Computed values

formula  symmetry  theory  frequency ω of the strongest infrared-active mode [1/cm]  I$_{IR}$ of the strongest band [km/mol]  total IR intensity [km/mol]  maximum polar LO phonon wavenumber [1/cm]
Ag$_{2}$CuVTe$_{4}$  P-42m  r2SCAN+rVV10 and r2SCAN  77  45.3  165  277